[PET-MAD-S 1.6 (machine-learned potential)] orthorhombic ordered In0.5Ga0.5Te (I222, #23): unit-cell volume = 495.3 Å³, number of atoms in the cell = 16
[GGA-PBE] cubic Ru3GaC (Pm-3m, #221): unit-cell volume = 64.87 Å³, number of atoms in the cell = 5, volume per atom = 12.97 Å³
[GGA-PBEsol] Na2PdF6 (Fm-3m): unit-cell volume = 483.0 Å³, number of formula units Z = 4
[r2SCAN+rVV10] orthorhombic Pd3PrCa2 (Cmmm, #65): unit-cell volume = 529.2 Å³, number of formula units Z = 4
[GGA-PBEsol] monoclinic Ti2CaO5 (C2, #5): unit-cell volume (48 atoms) = 563.5 Å³
[rev-vdW-DF2] trigonal SiSbBr (P3m1, #156): unit-cell volume = 80.04 Å³, number of formula units Z = 1
[GGA-PBEsol] triclinic Mo10Ag6O33 (P-1, #2) (remark: it relaxed far from the starting structure): unit-cell volume (49 atoms) = 670.3 Å³, volume per atom = 13.68 Å³
[r²SCAN] orthorhombic PtNi2 (Immm, #71): unit-cell volume (6 atoms) = 73.92 Å³